Simulation summary

Crystal	Space group	Functional	Remark	Result
BaGaPd2Sn	P4/nmm, tetragonal	r²SCAN	-	cell volume 230.5 Å³; number of formula units Z 2
ORb6Te2	Fm-3m, cubic	PBEsol	-	unit-cell volume 1315 Å³; number of atoms in the cell 36
Ca2RuMnO6	P21/c	PBE+U	-	cell volume 231.0 Å³; number of formula units Z 2
AlBaO8P2	P-3m1, trigonal	PBEsol	-	volume of the unit cell (Z = 1) 161.2 Å³
HfZrTaS6	Cm	r²SCAN+D3(BJ)	-	unit cell volume (Z = 2) 382.9 Å³
BiNb2O8Y	I-4, tetragonal	PBEsol	-	volume of the unit cell 303.9 Å³; number of formula units Z 2
O3SnSr	C2/m, monoclinic	r²SCAN	-	volume of the unit cell (Z = 4) 297.9 Å³
Cu2In	Fd-3m, cubic	PET-OMat-S (machine-learned potential)	-	cell volume V (24 atoms) 362.9 Å³
Co2Fe5NiPt2	P4/mmm, tetragonal	SevenNet-l3i5 (machine-learned potential)	doubtful: it relaxed to a cell whose proportions differ from the given one's by over 8%	cell volume 123.2 Å³; number of atoms in the cell 10
Pt2GaBi	Pmmn	PET-OMat-S (machine-learned potential)	-	unit cell volume 162.9 Å³; number of formula units Z 2
Ba3Mg3AsN2H3	R3	HISS	-	cell volume (hexagonal axes) 674.7 Å³; number of formula units Z 3
Co8FeS2Se6	I4/mmm, tetragonal	PBEsol	-	unit cell volume (34 atoms) 500.9 Å³